We ran r2SCAN+D4 on C14H8N2Se in P21 and found that its cell volume (50 atoms) is 534.0 Å³. When the Mn-Co-Ni compound Mn5Co4Ni in P4/mmm is calculated with MACE-MPA-0 (machine-learned potential), the cell volume (Z = 1) is 120.4 Å³. When Al4V2O11 (aluminum vanadium oxide) in P-1 is calculated with r2SCAN+D4, the cell volume is 232.1 Å³ and the number of formula units Z is 1. We ran r2SCAN+rVV10 on ZrSnSe4 in Pmn21 and found that its cell volume is 316.2 Å³, its number of atoms in the cell is 12 and its volume per atom is 26.35 Å³.